formula	space group	case	functional	result	measured
NiGaSi	F-43m, #216	-	DFT-r2SCAN	density 6.26 g/cm³; cohesive energy 4.41 eV/atom; states at Fermi level 0.30 per eV per atom	-
Na2CO3 (soda ash)	Cc, #9	-	DFT-PBEsol	density 2.56 g/cm³	Na2CO3 (C2/m): density = 2.533 g/cm³
Ba2Ga3GeH3	P3m1, #156	-	DFT-r2SCAN	density 5.34 g/cm³; energy above competing phases 9 meV/atom; states at Fermi level 0.02 per eV per atom	-
YNi4P2	P4_2/mnm, #136	-	DFT-r2SCAN	density 7.19 g/cm³; cohesive energy 5.07 eV/atom; states at Fermi level 0.72 per eV per atom	-
Zr2Re12P7	P-6, #174	-	DFT-PBEsol	density 14.51 g/cm³; states at Fermi level 0.76 per eV per atom	-
Be3AsP	I212121	-	r2SCAN+rVV10	density 3.19 g/cm³; energy above competing phases 4 meV/atom; cohesive energy 3.90 eV/atom	-
Cs3MgH5	I4/mcm, #140	-	DFT-r2SCAN	density 3.21 g/cm³; energy above competing phases -4 meV/atom; cohesive energy 2.03 eV/atom	-
Zn2Ni3GaO8	C2/m, #12	-	DFT-r2SCAN	density 6.05 g/cm³; energy above competing phases 13 meV/atom; cohesive energy 4.48 eV/atom; states at Fermi level 0.33 per eV per atom	-
NaIrP	P2_13, #198	-	DFT-r2SCAN	density 6.84 g/cm³; energy above competing phases 122 meV/atom; cohesive energy 4.34 eV/atom; states at Fermi level 0.44 per eV per atom	-
HfTiZn	I4mm, #107	-	DFT-r2SCAN	density 9.07 g/cm³; energy above competing phases 15 meV/atom; cohesive energy 4.35 eV/atom; states at Fermi level 0.82 per eV per atom	-
Zr7Ge2As2Te6	R-3m, #166	-	DFT-PBE	density 6.35 g/cm³; energy above competing phases 25 meV/atom; cohesive energy 5.12 eV/atom; states at Fermi level 0.36 per eV per atom	-
Co4Be3P	P1, #1	-	DFT-r2SCAN	density 6.55 g/cm³; energy above competing phases 170 meV/atom; cohesive energy 4.43 eV/atom; states at Fermi level 0.26 per eV per atom	-
Fe3GaN4	I-42m, #121	-	DFT-r2SCAN	density 5.43 g/cm³; cohesive energy 4.71 eV/atom	-
zinc-blende CdTe	F-43m	+1% biaxial strain in the (001) plane	DFT-PBEsol	density 5.765 g/cm³; mean distance to the nearest neighbour 2.821 Å; shortest distance from Te to its first shell of neighbours 2.821 Å; longest distance from Te to its first shell of neighbours 2.821 Å; strain normal to the (001) plane -1.358 %	unstrained CdTe (F-43m): density = 5.86 g/cm³ (300 K)
KFeZr2Se5	P2_1/m, #11	-	DFT-r2SCAN	density 4.64 g/cm³; cohesive energy 4.59 eV/atom	-
BiTaO4 (bismuth tantalate)	C2/c, #15	-	DFT-PBEsol	density 9.63 g/cm³	BiTaO4 (phase not stated): density = 9.149 g/cm³ (from XRD lattice parameters)
alpha-calcium fluoride	-	-	DFT-PBE	density 3.10 g/cm³; energy above competing phases -1278 meV/atom; cohesive energy 5.33 eV/atom	density = 3.18 g/cm³ (cubic, 293 K), cohesive energy = 5.36 eV per atom (heats of formation)
Pd3Ag5Cd8	P4/mmm, #123	-	DFT-r2SCAN	density 10.11 g/cm³; energy above competing phases 4 meV/atom; cohesive energy 2.41 eV/atom; states at Fermi level 0.30 per eV per atom	-
Li3OsO4	C2/c, #15	-	DFT-r2SCAN	density 6.36 g/cm³; energy above competing phases 6 meV/atom; cohesive energy 4.82 eV/atom	-
Ba2SrWO6	P2_1/c, #14	-	DFT-r2SCAN	density 6.73 g/cm³; energy above competing phases -37 meV/atom; cohesive energy 6.08 eV/atom	-
La2InSn2	P4/mbm, #127	-	DFT-PBE	density 6.80 g/cm³; energy above competing phases 16 meV/atom; cohesive energy 4.11 eV/atom; states at Fermi level 0.61 per eV per atom	-
antifluorite diberyllium boride	-	-	DFT-PBE	density 2.01 g/cm³; energy above competing phases 56 meV/atom; cohesive energy 4.53 eV/atom; states at Fermi level 0.25 per eV per atom	density = 1.89 g/cm³ (theoretical density)
ZrGa2	Cmcm	-	DFT-r2SCAN	density 7.11 g/cm³; cohesive energy 4.38 eV/atom; states at Fermi level 0.38 per eV per atom	-
CaCuBi	P6_3mc, #186	-	DFT-r2SCAN	density 6.99 g/cm³; energy above competing phases 51 meV/atom; cohesive energy 3.33 eV/atom; states at Fermi level 0.02 per eV per atom	-